Calculated properties

Calculations on Mg₂NF (No. 141) with r2SCAN+rVV10 yield a depth of the self-trapped hole's level of 1.25 eV and a hole self-trapping energy of 0.32 eV. With r2SCAN+rVV10, we obtain for SrZnSe₂ (No. 115) a depth of the self-trapped hole's level of 1.21 eV and a hole self-trapping energy of 0.37 eV.